First-principles data

crystal & symmetry & functional & result \\
\hline
hexagonal AsTa & P$\bar{6}$m2 & r2SCAN+rVV10 & volume of the conventional unit cell (2 atoms) 34.40 Å³; volume per atom 17.20 Å³ \\
orthorhombic CO$_2$Ti$_4$ & Pnma & r2SCAN+rVV10 & unit cell volume 303.0 Å³; number of atoms in the cell 28 \\
monoclinic BiMn$_3$Pd$_6$ & C2/m & DFT-r2SCAN & unit-cell volume (Z = 4) 637.6 Å³ \\
monoclinic AsGa$_3$PSb & Cm & DFT-r2SCAN & unit cell volume 284.8 Å³; number of atoms in the cell 12 \\
rhombohedral Al$_4$As$_3$GaN$_2$ & R3m & AM05 & unit cell volume (hexagonal axes, Z = 3) 524.2 Å³ \\
monoclinic Al$_5$GaSe$_6$ & Cm & HSE06+D3 & unit cell volume 604.8 Å³; number of formula units Z 2 \\
triclinic Ba$_5$InIr$_4$O$_{18}$ & P1 & DFT-r2SCAN & unit cell volume 428.1 Å³; number of formula units Z 1 \\
orthorhombic CuHf$_2$N$_4$Y & Cmcm & DFT-PBEsol & unit cell volume 377.3 Å³; number of formula units Z 4; volume per atom 11.79 Å³ \\